First-principles data

formula & symmetry & functional & result \\
\hline
Cu15Mg8Ge8MoTe32 & I-4 & r2SCAN+rVV10 & unit-cell volume 3624 Å³; number of atoms in the cell 128 \\
CrGdO$_{6}$Se & P$\bar{3}$1c, no. 163 & r2SCAN+U & unit cell volume 211.1 Å³; number of atoms in the cell 18 \\
BaRh4As2 & P42/mnm & r²SCAN & volume of the unit cell 244.9 Å³; number of atoms in the cell 14 \\
CuInS$_{3}$Sr & Cmcm, no. 63 & MACE-MPA-0+D3(BJ) (machine-learned potential) & unit cell volume (Z = 4) 484.5 Å³; volume per atom 20.19 Å³ \\